Calculated properties

formula & theory & volume of the conventional unit cell [Å³] & number of formula units Z \\
\hline
CsCl-type CoAl & r2SCAN & 22.51 & 1 \\